r2SCAN+rVV10 gives V2O5 (space group C2/m) a calculated density of 3.50 g cm⁻³, a ΔE vs. competing phases of 15 meV per atom and a cohesive energy of the solid of 5.94 eV/atom. In the lab, V2O5 (Pmmn) shows a density of 3.35 g/cm³ (298 K) and a cohesive energy of 5.6292 eV per atom (0 K).

DFT (r2SCAN) gives TaB3 (space group R-3m) a calculated density of 9.03 g cm⁻³, a cohesive energy of the solid of 7.09 eV/atom and a Fermi-level density of states of 0.35 per eV per atom.

r2SCAN, from the optical spectrum gives BaIn3Ge (space group I4mm) a free-carrier plasma frequency ωp of 4.05 eV.

DFT (r2SCAN) predicts that KAlS2O8 (space group P-3) has a calculated density of 2.78 g cm⁻³, a ΔE vs. competing phases of -34 meV per atom and a cohesive energy of the solid of 4.82 eV/atom. In experiments on KAlS2O8 (P321), the density is 2.75 g/cm³.